Simulation summary

Y<sub>6</sub>Ge<sub>3</sub>Se<sub>2</sub>S (space group #12) by HSE06 => calculated VBM–CBM gap 0.00 eV
Ca<sub>4</sub>EuO(BO<sub>3</sub>)<sub>3</sub> (europium calcium oxyborate) (space group #8) by r²SCAN => calculated VBM–CBM gap 0.61 eV
CsCl-type cobalt monosilicide (space group #221), +1% uniaxial strain along [001] by HSE12s => calculated VBM–CBM gap 0.00 eV
InGaV<sub>2</sub>O<sub>8</sub> (space group #12) by WC => calculated VBM–CBM gap 3.08 eV
beta-lead dioxide (space group #136) by HSE06 => calculated VBM–CBM gap 0.37 eV [expt.: optical gap 1.7 eV (β)]
Ca<sub>7</sub>Mn<sub>16</sub>BeAs<sub>16</sub> (space group #8) by HSE06 => calculated VBM–CBM gap 1.21 eV
ZnNiAs<sub>2</sub>O<sub>7</sub> (space group #14) by r2SCAN+U => calculated VBM–CBM gap 3.00 eV
ZnSb<sub>2</sub>F<sub>8</sub> (space group #12) by r2SCAN+rVV10 => calculated VBM–CBM gap 4.79 eV